{"formula": "SrBiCuS₃", "sg": "#63", "xc": "r2SCAN+rVV10", "density [g/cm³]": 5.66, "cohesive energy [eV/atom]": 4.05}
{"formula": "V₇Os₅Be₄", "sg": "#3", "xc": "r2SCAN meta-GGA", "density [g/cm³]": 11.41, "cohesive energy [eV/atom]": 5.85, "states at Fermi level [per eV per atom]": 0.457}
{"formula": "Zr₃B₄H₃", "sg": "#166", "xc": "DFT (PBE)", "density [g/cm³]": 5.96, "energy above competing phases [meV/atom]": 93, "cohesive energy [eV/atom]": 5.73, "states at Fermi level [per eV per atom]": 0.26}
{"formula": "AuInCl4", "sg": "C2/c", "xc": "r2SCAN+rVV10", "density [g/cm³]": 4.68, "energy above competing phases [meV/atom]": 77, "cohesive energy [eV/atom]": 2.95}
{"formula": "Pd₈Zn₂P", "sg": "#123", "xc": "r2SCAN meta-GGA", "density [g/cm³]": 10.43, "energy above competing phases [meV/atom]": 26, "cohesive energy [eV/atom]": 3.99, "states at Fermi level [per eV per atom]": 0.57}
{"formula": "Ir₂ZnB₂", "sg": "#139", "xc": "r2SCAN meta-GGA", "density [g/cm³]": 14.10, "energy above competing phases [meV/atom]": -82, "cohesive energy [eV/atom]": 5.97, "states at Fermi level [per eV per atom]": 0.13}
{"formula": "LiCaF₃", "sg": "#221", "xc": "DFT (PBEsol)", "density [g/cm³]": 3.427, "mean distance to the nearest neighbour [Å]": 2.000, "lattice constant a [Å]": 3.694, "mean distance from the Ca site to its 12 nearest neighbours [Å]": 2.612}
{"formula": "eitelite Na₂Mg(CO₃)₂", "xc": "r2SCAN meta-GGA", "density [g/cm³]": 2.77, "energy above competing phases [meV/atom]": -9, "cohesive energy [eV/atom]": 5.32, "observed": "density 2.734 g/cm³ (hexagonal, single crystal)"}
{"formula": "NdRuSi2", "sg": "P21/m", "xc": "DFT (PBE)", "density [g/cm³]": 6.71, "energy above competing phases [meV/atom]": -18, "states at Fermi level [per eV per atom]": 0.44}
{"formula": "NiO(OH)", "sg": "#11", "xc": "r2SCAN+U", "density [g/cm³]": 4.43, "energy above competing phases [meV/atom]": 26, "observed": "NiO(OH) (β): density 4.62 g/cm³ (powder, X-ray diffraction)"}
{"formula": "Ti₂Ni₂In", "sg": "#127", "xc": "r2SCAN meta-GGA", "density [g/cm³]": 7.39, "energy above competing phases [meV/atom]": 5, "cohesive energy [eV/atom]": 4.65, "states at Fermi level [per eV per atom]": 0.53}
{"formula": "NaSeO2F", "sg": "Cc", "xc": "r2SCAN meta-GGA", "density [g/cm³]": 3.42, "energy above competing phases [meV/atom]": 33, "cohesive energy [eV/atom]": 3.60}
{"formula": "Cs₂Hg", "sg": "#225", "xc": "DFT (PBE)", "density [g/cm³]": 3.68, "energy above competing phases [meV/atom]": 10, "cohesive energy [eV/atom]": 0.69, "states at Fermi level [per eV per atom]": 0.23}
{"formula": "Sr2CdBi2", "sg": "Cmc21", "xc": "r2SCAN+rVV10", "density [g/cm³]": 6.72, "energy above competing phases [meV/atom]": -10, "cohesive energy [eV/atom]": 2.95}
{"formula": "Ba₄Fe₃SnO₁₂", "sg": "#204", "xc": "r2SCAN meta-GGA", "density [g/cm³]": 6.62, "energy above competing phases [meV/atom]": 58, "cohesive energy [eV/atom]": 5.23, "states at Fermi level [per eV per atom]": 0.06}
{"formula": "Ba2MnSi2O7", "sg": "P-421m", "xc": "r2SCAN meta-GGA", "density [g/cm³]": 4.41, "energy above competing phases [meV/atom]": -22, "cohesive energy [eV/atom]": 6.08}
{"formula": "Mn₃Ti₃O₈", "sg": "#96", "xc": "r2SCAN+U", "density [g/cm³]": 4.46, "energy above competing phases [meV/atom]": 16}
{"formula": "BaPdSn", "sg": "#129", "xc": "r2SCAN meta-GGA", "density [g/cm³]": 6.66, "cohesive energy [eV/atom]": 3.85, "states at Fermi level [per eV per atom]": 0.88}
{"formula": "KSn2I5", "sg": "I4/mcm", "xc": "r2SCAN+rVV10", "density [g/cm³]": 5.01, "energy above competing phases [meV/atom]": 4, "cohesive energy [eV/atom]": 2.70}
{"formula": "BaPdAl", "sg": "#129", "xc": "r2SCAN meta-GGA", "density [g/cm³]": 5.15, "cohesive energy [eV/atom]": 3.86, "states at Fermi level [per eV per atom]": 0.769}
{"formula": "BeP2O6", "sg": "I4122", "xc": "DFT (PBE)", "density [g/cm³]": 1.27, "energy above competing phases [meV/atom]": 112, "cohesive energy [eV/atom]": 5.46}
{"formula": "TlNiO₃ perovskite", "sg": "#14", "xc": "r2SCAN+U", "density [g/cm³]": 9.63, "energy above competing phases [meV/atom]": 43}
{"formula": "Na₄MnN₃", "sg": "#12", "xc": "r2SCAN meta-GGA", "density [g/cm³]": 2.16, "energy above competing phases [meV/atom]": 36, "cohesive energy [eV/atom]": 3.00}
{"formula": "SrCuTeF", "sg": "#129", "xc": "r2SCAN meta-GGA", "density [g/cm³]": 5.98, "energy above competing phases [meV/atom]": 6, "cohesive energy [eV/atom]": 4.33}